1. Cs3Fe2F9 (P63/mmc, hexagonal): HSE high-frequency dielectric constant 2.28, n 1.51, double refraction 0.010, reflectance R (hν < E_g) 0.041, electronic polarizability α_e 18.3 Å³ per formula unit
2. Ca6Br5Cl7 (Amm2, orthorhombic): r2SCAN+rVV10 electron DOS effective mass 0.83 m_0, conduction band effective density of states N_c at room temperature 1.9e+19 cm⁻³, energy offset of the second conduction band from the first 0.22 eV, effective mass of holes 2.4 m_0, m_h* (DOS) 2.1 m_0, N_v at room temperature 7.9e+19 cm⁻³
3. LiCuPdCl6 (P42nm, tetragonal): r²SCAN valence-band separation E_v1 − E_v2 within the VBM spin channel 0.00 eV
4. Ba4IrAu (C2/c), 193Ir Mössbauer spectrum: r2SCAN+rVV10 isomer shift (IS) at the Ir site relative to Ir metal 3.08 mm/s
5. V2MoF8 (C2/m, monoclinic): HSE calculated bandgap energy 0.33 eV
6. SrCu2Ga (P63/mmc, hexagonal): r²SCAN absolute value of the nuclear quadrupole coupling constant of copper 34.1 MHz, max. NQR freq. (Cu) 17.0 MHz, electric field gradient V_zz at Ga 9.42 ×10²¹ V/m², EFG asymmetry (Ga) 0.00, absolute value of the nuclear quadrupole coupling constant of gallium 39.0 MHz, max. NQR freq. (Ga) 19.5 MHz
7. ZrTaMn4 (R3m, rhombohedral): r²SCAN Bader volume averaged over Zr sites 14.4 Å3, Bader volume averaged over Ta sites 19.0 Å3, Bader volume averaged over Mn sites 14.8 Å3
8. C13H16N2O3Pd (P-1): r2SCAN+rVV10 shifted to the HSE06 gap refractive index n at 40° from [100] (λ = 589 nm) 1.63, refractive index n for 589 nm light polarised at 21° to the c axis 1.86, principal refractive index at 589 nm (29° from b) 2.01
9. Ba2La2O2SeS2 (C2/m): r²SCAN ε_s 15.6
10. Ti4Ni3Rh (R-3m): r²SCAN plasma frequency ω_p 3.44 eV, rms Fermi velocity ⟨v_F²⟩^(1/2) 2.38 ×10⁵ m/s, ρ_0λ product 10.9 ×10⁻¹⁶ Ω m², minimum plasma energy ħω_p 3.40 eV, largest principal plasma frequency 3.45 eV, ρλ along the most favorable axis 10.7 ×10⁻¹⁶ Ω m²
11. Fe3Pd4Pt (Pmma, orthorhombic): r2SCAN+SOC theoretical maximum energy product 269 kJ/m³, spin part of the magnetisation 1.16 T
12. NiTi2O5 (Cmcm, orthorhombic): PBEsol+DMFT at 600 K magnetic-ion character at the poorer band edge in DMFT, set to 0 if gapless or if a wide band determines the gap 0.00 %
13. La3Pd3Ga8 (Immm, orthorhombic): r²SCAN (remark: metallic, and in good metals electrons carry most of the heat) bulk/shear modulus ratio 2.03, longitudinal speed of sound 4.37 km/s, transverse wave speed c_T 2.38 km/s, average sound speed v_avg 2.66 km/s, θ_D 294 K, minimum lattice thermal conductivity 0.70 W/m-K
14. CsZnSnBr5 (C2/c, monoclinic): r2SCAN+rVV10 shortest Zn–Br bond length 2.41 angstrom, shortest Sn–Br bond length 2.83 angstrom, shortest Cs–Br bond length 3.47 angstrom
15. C4H5N3 (Cmc21, orthorhombic): r2SCAN+rVV10 calculated lowest direct bandgap 4.82 eV
16. Mg4NiZn (Fmmm, orthorhombic), Ga-for-Zn substitution (Ga_Zn), 1 in every 4 substituted: optB88-vdW D(E) averaged from about 0.4 eV below to about 0.4 eV above E_F 0.408 states/eV per atom
17. Am2Pd2Zn (Immm, orthorhombic): r²SCAN volume per atom 21.9 Å³/atom
18. Cs2NpBr4F2 (C2/m, monoclinic): r2SCAN+U electron occupation of the 5p subshell per cesium atom 6.0, VBM-referenced center of mass of the occupied Cs 5p partial DOS -6.85 eV, electron occupation of the 6d subshell per neptunium atom 1.5, VBM-referenced center of mass of the occupied Np 6d partial DOS -2.85 eV, electron occupation of the 5f subshell per neptunium atom 3.7, VBM-referenced center of mass of the occupied Np 5f partial DOS -1.05 eV
19. Rh(111)/ZrSiO4(101) interface: r2SCAN+rVV10 (remark: this method failed a lab check: a work of adhesion's change between two substrates) ideal work of separation 1.35 J/m², work of adhesion (limited to the metal's work of cohesion) 1.35 J/m², contact angle 120 deg
20. MnNiP2 (Pmc21, orthorhombic): r²SCAN elastic stiffness constant C44 118 GPa, elastic stiffness constant C55 110 GPa, elastic stiffness constant C66 94.1 GPa
21. LuSiS (P4/nmm): r2SCAN+SOC D(E) averaged from about 0.4 eV below to about 0.4 eV above E_F 0.233 states/eV per atom
22. Sm2UN4 (Pbam, orthorhombic): r²SCAN electron effective mass m_e* along the c direction 2.0 m_0, electron effective mass along a 2.1 m_0, electron effective mass m_e* along the b direction 7.4 m_0
23. Y3Fe2Ge7 (Cmmm): r²SCAN electron occupation of the 4d subshell per yttrium atom 2.2, yttrium 4d band centre (filled states only, Fermi level at zero) -2.91 eV, electron occupation of the 3d subshell per iron atom 7.0, iron 3d band centre (filled states only, Fermi level at zero) -2.13 eV, electron occupation of the 4s subshell per germanium atom 1.4, germanium 4s band centre (filled states only, Fermi level at zero) -8.75 eV
24. WNi3 (I4/mmm, tetragonal): r²SCAN shear modulus 108 GPa, elastic modulus (E) 286 GPa, ν 0.33, density ρ 12.9 g/cc, bulk modulus under hydrostatic loading 274 GPa, elastic anisotropy (universal index) 0.92